First-principles data

| Crystal | Functional | Remark | Threshold shift [V] | Added thickness [Å] | Energy per cation from its crystalline oxide [eV] |
|---|---|---|---|---|---|
| amorphous SiO2/largely crystalline HfO2 with an oxide layer of 75% C and 25% Ag | DFT (r2SCAN) | a learned potential made the glass | -0.970 | 3.280 | -0.125 |
| SiO$_2$(amorphous)/HfO$_2$(largely crystalline) with a layer of UO_x | DFT (r2SCAN) | a learned potential made the glass | -0.264 | 4.166 | 0.264 |
| a-SiO$_2$/a-HfO$_2$ heterostructure with a ternary oxide interlayer of 50 cation% Eu and 50 cation% Sr | DFT (r2SCAN) | a learned potential made the glass | -0.838 | 2.64 | -0.671 |
| amorphous SiO$_2$/largely crystalline HfO$_2$ with a layer of Rb-Sr oxide containing 50% Rb and 50% Sr at a coverage of 10.9×10¹⁴ cations/cm² | DFT (r2SCAN) | a learned potential made the glass; this method failed its lab check | -2.360 | 4.044 | -1.175 |